When ferroelectric (NH4)2SO4 is calculated with r2SCAN+rVV10, the unit cell volume is 480.6 Å³ and the number of formula units Z is 4.
We ran r2SCAN on trigonal AgMgRhCl6 (#163) and found that its unit cell volume (18 atoms) is 398.3 Å³.